C7H6N6O2 [P-1]
functional: r²SCAN+rVV10
elastic stiffness C11: 43.1 GPa
elastic stiffness C12: 19.5 GPa
elastic stiffness C13: 16.7 GPa
elastic stiffness C22: 22.0 GPa
elastic stiffness C23: 11.1 GPa
elastic stiffness C33: 24.0 GPa

Zr₆IrBi₂ [P6̄2m, #189]
functional: r2SCAN
elastic stiffness C11: 195 GPa
elastic stiffness C12: 91.1 GPa
elastic stiffness C13: 76.5 GPa
elastic stiffness C33: 183 GPa
elastic stiffness C44: 75.1 GPa